## AlSb in F-43m
HSEsol results
volume of the conventional unit cell (8 atoms): 230.5 Å³

## CdPbSeTe in R3m
SevenNet-0 (machine-learned potential) results
cell volume V (hexagonal axes, Z = 3): 349.0 Å³